Calculated properties

With r2SCAN, we obtain for NbRuPd2 (P4/mmm) a volume of 14.9 Å³ per atom. Calculations on Ru2GeHf (No. 123) with r2SCAN (remark: doubtful) yield a density of states within about 0.2 eV of the Fermi level of 0.280 states/eV per atom. Calculations on InNiF6 (No. 2) (element: Li) with r2SCAN+U yield a mean binding energy of Li in the voids of 5.91 eV per atom, a mean voltage on filling with Li of 5.91 V, a swelling on filling with Li of 10.2 %, a Li atoms taken up per formula unit of 1 and an energy above rivals once filled with Li of 34 meV per atom. With r2SCAN+rVV10, we obtain for LuBr2 (P-3m1) a least plasma energy over polarisations of 1.04 eV, a share of sunlight that a flat surface absorbs of 52 %, a plasmonic quality −ε1/ε2 at 633 nm of 0.00, a reflectance at 633 nm of 56 % and a share of daylight that a film 10 nm thick passes of 95 %. Calculations on D022 vanadium trialuminide (+3% equibiaxial strain in (001), other strain components zero) with PW91 (remark: doubtful) yield a density of states within about 0.2 eV of the Fermi level of 0.231 states/eV per atom. With HSE06, we obtain for Sn2AcBr7 (No. 9) a computed band gap of 3.61 eV. With r2SCAN+rVV10, we obtain for CaNa2SiS4 (No. 7) an energy of formation of -1.46 eV per atom. With LDA, we obtain for rock salt scandium monoselenide a density of states within about 0.2 eV of the Fermi level of 0.569 states/eV per atom and a mean Fermi velocity of 6.855 10⁵ m/s.